Simulation summary

monoclinic SrTeSe2 (Pm) was studied in HSE, where its electronic permittivity equals 10.3, its refractive index equals 3.22, its birefringence equals 1.315, its reflectance below the gap equals 0.276 and its electronic polarisability equals 21.9 Å³ per formula unit.
Within HSE06+D3(BJ), VN2S6 (R3) (+2.25% biaxial strain in the (0001) plane) is found to have a density of states within about 0.2 eV of the Fermi level of 0.289 states/eV per atom, an energy relative to the unstrained cell of 8.615 meV/atom and a mean in-plane stress, positive in tension of 3.722 GPa.